Simulation summary

When Ba2La2O13Si4 (P-1) is calculated with DFT (r2SCAN), the second-order elastic constant C44 is 64.9 GPa, the second-order elastic constant C55 is 43.7 GPa, the second-order elastic constant C66 is 32.1 GPa, the second-order elastic constant C14 is 12.8 GPa, the second-order elastic constant C15 is 2.1 GPa and the second-order elastic constant C16 is 10.2 GPa.
We ran DFT (r2SCAN) on GdSn6V6 (P6/mmm) and found that its number of electrons in occupied 5d states per Gd atom is 2.5, its mean energy of the filled gadolinium 5d states measured from the Fermi level is -2.47 eV, its number of electrons in occupied 4f states per Gd atom is 7.0, its mean energy of the filled gadolinium 4f states measured from the Fermi level is -5.31 eV, its number of electrons in occupied 3d states per V atom is 3.9 and its mean energy of the filled vanadium 3d states measured from the Fermi level is -1.59 eV.
We ran r²SCAN with HSE06 band edges on Bi on Ca's site in Ca2BiO2(AsO4) (Cmc21) (remark: further charges may be stable) and found that its ZPL for capture of a valence-band hole (initial charge state -1) is 2.79 eV and its classical barrier for nonradiative hole capture in charge state -1 is 0.07 eV.
When HfMg5Sc4 (P4/mmm) is calculated with DFT (r2SCAN), the ħω_p is 3.10 eV, the vF,rms is 2.99 ×10⁵ m/s, the figure of merit ρ0λ is 17.4 ×10⁻¹⁶ Ω m², the smallest principal plasma frequency is 2.46 eV, the maximum Drude plasma frequency is 3.37 eV and the best-axis ρλ is 14.9 ×10⁻¹⁶ Ω m².
We ran DFT (r2SCAN) on BiINiO6 (P-31c) and found that its separation of the two highest valence bands in the VBM spin channel is 0.13 eV.
When P vacancy in CdSiAsP (Cc) is calculated with r²SCAN with HSE06 band edges (remark: further charges may be stable), the number of unpaired spins in charge state +3 is 0.00, the number of unpaired spins in charge state +1 is 0.00, the number of unpaired spins in charge state 0 is 1, the number of unpaired spins in charge state -1 is 0.00 and the number of unpaired spins in charge state -2 is 1.
When AuNa3S2 (R-3c) is calculated with r²SCAN+D4, the min. optical phonon freq. at Γ (imag. as negative) is 58.15 cm-1, the average electronic part of the relative permittivity is 4.019, the directionally averaged long-wavelength refractive index is 2.005 and the extraordinary minus ordinary refractive index is 0.394.
We ran DFT (r2SCAN) on CsW2O6 (Fd-3m) and found that its net magnetization is 0.085 T and its spin polarization P at the Fermi energy is 100 %.
When La2OS2 (Pnma) is calculated with r²SCAN shifted to the HSE06 gap, the long-wavelength refractive index is 2.33, the high-frequency dielectric constant is 5.44, the n at 589 nm is 2.44, the Δn (long-wavelength limit) is 0.095, the birefringence Δn at 589 nm is 0.118 and the νd is 16.
When the (010) face of potassium cyanide (KCN) (Cc) (10.9 Å thick layer) is calculated with DFT (r2SCAN), the conduction band minimum below the vacuum level is 0.6 eV.
We ran r²SCAN+rVV10 on tungsten tetrachloride oxide (WOCl4) (I4) (at T = 300 K) and found that its 50% quantile of the κL-weighted phonon frequency distribution for a 100 nm grain size is 56 cm-1 and its 90% quantile of the κL-weighted phonon frequency distribution for a 100 nm grain size is 384 cm-1.
We ran PBEsol+DMFT on Nb2Zn (I4/mmm) and found that its maximum dynamically screened moment of a d shell in the paramagnetic state is 0.124 μB, its largest instantaneous d-shell magnetic moment is 1.768 μB and its quasiparticle mass enhancement 1/Z is 1.130.